Crystal & Symmetry & Method & Result \\
\hline
BaCaS$_{2}$ & R$\bar{3}$m & PET-OMAD-S (machine-learned potential) & cell volume V (hexagonal axes, 12 atoms) 322.7 Å³; volume per atom 26.89 Å³ \\
CaGeP$_{2}$ & I$\bar{4}$2d & r2SCAN+rVV10 & cell volume V 362.7 Å³; number of formula units Z 4; volume per atom 22.67 Å³ \\
copper germanate & Pnma & DFT-r2SCAN & cell volume V 213.0 Å³; number of atoms in the cell 20; volume per atom 10.65 Å³ \\
PtAs2 & Pa-3 & DFT-PBEsol & cell volume V 214.6 Å³; number of atoms in the cell 12 \\
4H-silicon & - & DFT-PBEsol & cell volume V (8 atoms) 162.1 Å³ \\
BaHgIn & P6$_{3}$/mmc & SG4 & cell volume V (6 atoms) 184.5 Å³ \\
LaInCuTeSe$_{2}$ & Pm & DFT-r2SCAN & cell volume V 348.6 Å³; number of formula units Z 2 \\
Lu2SnO2 & I4/mmm & r2SCAN+rVV10 & cell volume V (Z = 2) 186.9 Å³ \\
MnSnF$_{6}$ & R$\bar{3}$ & r2SCAN+U & cell volume V (hexagonal axes) 347.0 Å³; number of atoms in the cell 24 \\
Ta4MoCr & P4/mmm & r2SCAN+rVV10 & cell volume V 98.00 Å³; number of formula units Z 1 \\
WNb2CN2 & P-6m2 & SevenNet-l3i5 (machine-learned potential) & cell volume V 66.84 Å³; number of formula units Z 1; volume per atom 11.14 Å³ \\
Pb$_{5}$STe$_{4}$ & Immm & DFT-r2SCAN & cell volume V 664.4 Å³; number of formula units Z 2 \\